Simulation summary

- B10 Ba4 Cl1 F2 Na1 O18 (P2₁/c): DFT-r2SCAN quadrupole coupling size (Cl) 8.24 MHz, highest NQR line (Cl) 4.12 MHz, field gradient Vzz (F) 1.77 ×10²¹ V/m², field gradient's asymmetry (F) 0.90